Simulation summary

Within r²SCAN+rVV10, Gd2AlSiI2 (space group P3m1) is found to have an average volume per atom of 28.7 A^3/atom.

Within DFT (r2SCAN), LaCe<sub>2</sub>RhPd<sub>2</sub>Pb<sub>3</sub> (space group Amm2, #38) is found to have an average volume per atom of 24.2 A^3/atom.

SrCuAs<sub>2</sub>O<sub>7</sub> (space group P2<sub>1</sub>/c, #14) was studied in DFT (r2SCAN), where its average volume per atom equals 13.6 A^3/atom.

Y<sub>3</sub>Te<sub>2</sub>Se (space group P-3m1, #164) was studied in DFT (PBEsol), where its average volume per atom equals 26.4 A^3/atom.